First-principles data

r2SCAN predicts that Ag4AsSe3 (Cc) has an Ag 4d projected DOS at the Fermi level (states/eV per Ag atom) of 0.044, an As 4s projected DOS at the Fermi level (states/eV per As atom) of 0.010, an As 4p projected DOS at the Fermi level (states/eV per As atom) of 0.54 and a Se 4p projected DOS at the Fermi level (states/eV per Se atom) of 0.18.
r2SCAN predicts that GaRhNiLaSb (P4/nmm) has a La 5d projected DOS at the Fermi level (states/eV per La atom) of 0.59, a La 4f projected DOS at the Fermi level (states/eV per La atom) of 0.081, a Ni 3d projected DOS at the Fermi level (states/eV per Ni atom) of 0.68, a Rh 4d projected DOS at the Fermi level (states/eV per Rh atom) of 0.43, a Ga 4s projected DOS at the Fermi level (states/eV per Ga atom) of 0.036 and a Ga 4p projected DOS at the Fermi level (states/eV per Ga atom) of 0.36.